formula	functional	unit-cell volume (Z = 1) [Å³]
WC-type RuB	HSE06	19.72